Computed values

We ran PBEsol on hexagonal AlCu₂Ca (P6₃/mmc) and found that its unit cell volume (8 atoms) is 150.0 Å³ and its volume per atom is 18.74 Å³.
When cubic PdYLiGe (F4̄3m) is calculated with SCAN, the unit-cell volume is 271.0 Å³, the number of formula units Z is 4 and the volume per atom is 16.94 Å³.
When tetragonal CaN₂ (I4/mmm) is calculated with r²SCAN, the cell volume V is 76.42 Å³ and the number of atoms in the cell is 6.
When Y6As3PSe2 (C2/m) is calculated with r²SCAN, the volume of the conventional unit cell (Z = 2) is 579.1 Å³ and the volume per atom is 24.13 Å³.